Simulation summary

Formula  Space group  System  Theory  Calculated band-gap energy [eV]
LaYScAlO6  R3  +1.6% biaxial strain in the (0001) plane  LDA  4.2
AgLiMoO4(100) surface  I-4  t_film = 7.6 Å  HSEsol  4.3